Calculated properties

At the r2SCAN, harmonic, at constant volume level, Li3Ga3As4O12 (I-43d) shows a r²SCAN-calculated harmonic lattice heat capacity C_v at 298 K of 416 J/(mol K).

According to DFT-r2SCAN, AgGe₂Sr₂ (C2/m) has an E_above_hull of 12 meV atom⁻¹, an E_coh of 3.43 eV per atom, a D(E_F) of 0.41 per eV per atom, a Sommerfeld parameter γ from the bare DOS at E_F of 4.80 mJ/(mol K²) and a ρ of 5.32 g/cm³.

According to r2SCAN+rVV10, harmonic, at constant volume, LiIn5Se4S4 (F-43m) has a r²SCAN-calculated harmonic lattice heat capacity C_v at 298 K of 325 J/(mol K).

According to DFT-r2SCAN, Ce₂N₆Pm₃Pr (C2/m) has an E_above_hull of 0.0 meV atom⁻¹, a D(E_F) of 0.40 per eV per atom, a Sommerfeld parameter γ from the bare DOS at E_F of 11.3 mJ/(mol K²), a ρ of 7.82 g/cm³ and a net magnetization M excluding the 4f moments of praseodymium and promethium of 0.00 μB per formula unit.

According to DFT-r2SCAN, Ag₃Cl₂F₆Pb (C2/m) has an E_above_hull of 23 meV atom⁻¹, an E_coh of 3.04 eV per atom, a D(E_F) of 0.32 per eV per atom, a Sommerfeld parameter γ from the bare DOS at E_F of 9.2 mJ/(mol K²), a ρ of 5.65 g/cm³ and a ΔE_f with SOC of -1.406 eV per atom.

According to DFT-r2SCAN, Ag₂O₃ (Fdd2) has a vibrational entropy at 50 K of 8.0 J/(mol K), a vibrational entropy at 100 K of 28.5 J/(mol K), a vibrational entropy at 200 K of 69.5 J/(mol K), a vibrational entropy at 298 K of 104.5 J/(mol K), a vibrational entropy at 600 K of 180.0 J/(mol K) and a vibrational entropy at 1000 K of 241.0 J/(mol K).

At the PET-OMAD-S (machine-learned potential) level, Ba₃S₂Se (P3̄m1) shows an absolute entropy at 298.15 K of 255.48 J/(mol K).

According to r2SCAN+U, V6O7F5 (C2) has an E_above_hull of 29 meV atom⁻¹, a D(E_F) of 0.21 per eV per atom, a Sommerfeld parameter γ from the bare DOS at E_F of 9.0 mJ/(mol K²) and a ρ of 4.40 g/cm³.